Zr3Sc3Ru2Pd4 (No. 139) by TM -> cell volume (24 atoms) 422.3 Å³
InAl3As4 (No. 38) by MACE-MPA-0 (machine-learned potential) -> volume of the conventional unit cell 396.0 Å³, number of formula units Z 2
NbMoC2 (Pmm2) by DFT (r2SCAN) -> volume of the conventional unit cell (4 atoms) 43.85 Å³
Ba4MgTe5 (R-3m) by PET-OMAD-S (machine-learned potential) -> unit cell volume (hexagonal axes, Z = 3) 1146 Å³
Ba2N (R-3m) by r2SCAN+rVV10 -> unit-cell volume (hexagonal axes, Z = 3) 312.2 Å³, volume per atom 34.69 Å³
Ni3ZnO7 (No. 148) by DFT (r2SCAN) -> conventional cell volume (hexagonal axes) 663.9 Å³, number of atoms in the cell 66, volume per atom 10.06 Å³
calcite-type CdCO3 by SevenNet-l3i5 (machine-learned potential) -> volume of the conventional unit cell (hexagonal axes) 361.7 Å³, number of atoms in the cell 30, volume per atom 12.06 Å³
SrYAu2Zn2 (No. 164) by PET-OMAD-S (machine-learned potential) -> unit cell volume (6 atoms) 133.2 Å³